When tetragonal AgTaF₆ (No. 132) is calculated with PBEsol, the unit cell volume is 236.5 Å³ and the number of formula units Z is 2.
When AuCu3-type MgPd₃ is calculated with MACE-MPA-0 (machine-learned potential), the volume of the conventional unit cell is 63.50 Å³, the number of atoms in the cell is 4 and the volume per atom is 15.88 Å³.
We ran LDA on Bi3SbTe6 (Pm) and found that its conventional cell volume is 324.4 Å³ and its number of atoms in the cell is 10.
We ran MACE-MPA-0 (machine-learned potential) on monoclinic Nb₂TeS₂ (No. 8) (remark: doubtful: it relaxed to a cell whose proportions differ from the given one's by over 8%) and found that its unit-cell volume is 466.6 Å³, its number of formula units Z is 4 and its volume per atom is 23.33 Å³.
When A15 Cr₃Ga is calculated with r2SCAN-L, the unit cell volume (8 atoms) is 95.68 Å³.
When monoclinic C₉H₄CoN₂O₄ (No. 14) is calculated with r2SCAN+rVV10, the volume of the conventional unit cell is 771.2 Å³ and the number of atoms in the cell is 80.
We ran PBEsol on rhombohedral NaAsNBr (No. 160) and found that its cell volume (hexagonal axes, Z = 3) is 203.7 Å³ and its volume per atom is 16.97 Å³.
When tetragonal CsRbCd₂P₂ (No. 99) is calculated with r2SCAN, the unit-cell volume is 174.1 Å³ and the number of formula units Z is 1.